Computed values

Co3CuAl4 (#10), +2.4% uniaxial strain along [001]
functional: PBEsol+DMFT
Sommerfeld constant: 14.808 mJ/(mol K²)

Ti8Co7Ir (#139)
functional: PBEsol+DMFT
Sommerfeld constant: 96.64 mJ/(mol K²)